Computed values

tetragonal Al₂CTe(101) slab in No. 122
functional: r2SCAN+rVV10
surface energy γ: 1.17 J/m2

stillwellite-type LaSiBO₅ in No. 144
functional: r2SCAN shifted to the HSE06 gap
ordinary index no at 589 nm (E ⊥ c): 1.74
refractive index for 589 nm light polarised parallel to the c-axis: 1.75

rhombohedral NiRhF₆ in No. 148, biaxially strained by +1.2% in the (0001) plane
functional: sX-LDA
highest spin magnetic moment among all atomic sites: 1.848 μB

tetragonal ZrGa₃ in No. 139
functional: DFT-r2SCAN
11 component of the elastic stiffness tensor in Voigt notation: 200 GPa
12 component of the elastic stiffness tensor in Voigt notation: 95.7 GPa
13 component of the elastic stiffness tensor in Voigt notation: 48.6 GPa
33 component of the elastic stiffness tensor in Voigt notation: 200 GPa
44 component of the elastic stiffness tensor in Voigt notation: 83.8 GPa
66 component of the elastic stiffness tensor in Voigt notation: 125 GPa

monoclinic La₂NiGaO₆ in No. 12
functional: r2SCAN+U
magnetic moment: 0.10 Bohr magnetons per atom

rhombohedral Cd₂Mg₂SeTe₃ in No. 160
functional: evGW0@r2SCAN
calculated minimum direct energy gap: 2.305 eV

monoclinic NaTl₂GaBr₄ in No. 10
functional: DFT-HSE06
calculated band gap: 2.20 eV

cubic HfTiCr₄ in No. 216
functional: DFT-r2SCAN
λ at the reflectance dip: 400 nm
minimum reflectance of the dip: 56 %

orthorhombic Cd₂HgS₂Se in No. 44
functional: SCAN+rVV10
calculated minimum direct energy gap: 0.542 eV

tetragonal K₂PtCl₄ (111)/tetragonal MgSiAs₂ (110)
functional: r2SCAN+rVV10 with HSE06 band edges
valence-band edge of K₂PtCl₄ above that of MgSiAs₂: -1.80 eV
conduction-band edge of K₂PtCl₄ above that of MgSiAs₂: -0.48 eV

hexagonal EuIn₂ in No. 194
functional: DFT-r2SCAN
ρλ along the worst axis: 141 ×10⁻¹⁶ Ω m²
charge-current spin polarization Pj: 39 %

monoclinic Mg₃Au₃Ga₂ in No. 12
functional: DFT-r2SCAN
mean Bader atomic volume of magnesium: 5.8 Å3
mean Bader atomic volume of gold: 28.9 Å3
mean Bader atomic volume of gallium: 18.4 Å3